Calculated properties

monoclinic CaSeO₄·2H₂O (space group No. 15) by r²SCAN+rVV10 → E_form -1.47 eV per atom [experiment: formation enthalpy = -407.9 kcal/mol for CaSeO4(H2O)2, or -1.474 eV/atom (298 K)]
rhombohedral lanthanum tungsten nitride by r²SCAN+rVV10 → mean atomic volume 12.8 Å³ per atom
Mg2Sb (space group Fm-3m) by r²SCAN → minimum optical phonon frequency ω_min at the Γ point (imaginary modes negative) 167.7 cm⁻¹
Rb2AuBi (space group Cmcm) by HSE → magnetic moment 0.00 μ_B/atom
cubic YMg₂Pt (space group No. 225) by r²SCAN → E_form -0.49 eV per atom
tetragonal LuBiSe (space group No. 129) by r²SCAN+rVV10 → ρ 9.97 g/cm3, energy relative to competing phases 161 meV atom⁻¹, E_coh 4.49 eV per atom, DOS at EF 0.07 per eV per atom
monoclinic Na₃Al₂(PO₄)₃ (space group No. 15) by r²SCAN → mean atomic volume 11.0 Å³ per atom
La2Pa4O13 (space group C2/m) by r²SCAN → ρ 9.44 g/cm3, E_coh 7.54 eV per atom
orthorhombic TiBN (space group No. 63) by r²SCAN → E_form -1.21 eV per atom
cubic IrAl₃ (111) surface (space group No. 221), d_slab = 13.3 Å by GGA-PBEsol (remark: doubtful: the k-mesh, or the interpolation on it, may be too coarse) → average DOS within approximately ±0.2 eV of the Fermi level 0.299 states/eV per atom
tetragonal Ta₂Te (space group No. 129) by r²SCAN+D4 → ρ 12.44 g/cm3, DOS at EF 0.83 per eV per atom
tetragonal Pd₂AgH₂ (space group No. 139), compare: mixture by BEEF-vdW against the same mixture → E(compound) − E(competing-phase mixture) in BEEF-vdW 24 meV atom⁻¹